{"compound": "MgPd5In2", "space_group": "I4/mmm", "method": "r2SCAN", "magnitude of the In quadrupole coupling constant [MHz]": 32.9, "highest ν_NQR(In) [MHz]": 5.48}
{"compound": "BaNiO3-type barium titanium sulfide", "method": "r2SCAN", "magnitude of the Ti quadrupole coupling constant [MHz]": 13.2, "highest ν_NQR(Ti) [MHz]": 2.82, "sulfur electric field gradient (Vzz) [×10²¹ V/m²]": -3.11, "asymmetry parameter of the electric field gradient at S": 0.07, "magnitude of the S quadrupole coupling constant [MHz]": 5.21, "highest ν_NQR(S) [MHz]": 2.61}